DFT results

Rb3AgBr4 (Pm-3m)
functional: PET-OMAD-S (machine-learned potential)
remark: doubtful: the cell and its end members may not have kept one structure
energy of mixing from RbBr and AgBr in the Fm-3m structure: 119.8 meV/atom